DFT results

Compound	Symmetry	Functional	Result
Cs5NbO4F2	Amm2	r2SCAN+rVV10	⟨q_Bader⟩(Cs) 0.86 e; ⟨q_Bader⟩(Nb) 2.60 e; ⟨q_Bader⟩(O) -1.28 e; ⟨q_Bader⟩(F) -0.88 e
Fe2Co5	P-1	DFT-r2SCAN	⟨q_Bader⟩(Fe) 0.17 e; ⟨q_Bader⟩(Co) -0.07 e
RbKFe2P2 (rubidium potassium iron phosphide)	P4mm	r2SCAN+rVV10	⟨q_Bader⟩(Rb) 0.61 e; ⟨q_Bader⟩(K) 0.51 e; ⟨q_Bader⟩(Fe) 0.58 e; ⟨q_Bader⟩(P) -1.14 e
CeTeCl	Pnma	r2SCAN+rVV10	⟨q_Bader⟩(Ce) 1.84 e; ⟨q_Bader⟩(Te) -1.06 e; ⟨q_Bader⟩(Cl) -0.78 e
Cs2Pu(PO4)2	P-3m1	r2SCAN+U	⟨q_Bader⟩(Cs) 0.90 e; ⟨q_Bader⟩(Pu) 2.67 e; ⟨q_Bader⟩(P) 3.87 e; ⟨q_Bader⟩(O) -1.53 e
Mg3Pd7 intermetallic	C2/m	DFT-r2SCAN	⟨q_Bader⟩(Mg) 1.60 e; ⟨q_Bader⟩(Pd) -0.69 e
La4ON2	R-3m	r2SCAN+rVV10	⟨q_Bader⟩(La) 1.31 e; ⟨q_Bader⟩(O) -1.47 e; ⟨q_Bader⟩(N) -1.89 e
Ti2Rh5Ga intermetallic	Pbam	DFT-r2SCAN	⟨q_Bader⟩(Ti) 1.55 e; ⟨q_Bader⟩(Rh) -0.70 e; ⟨q_Bader⟩(Ga) 0.41 e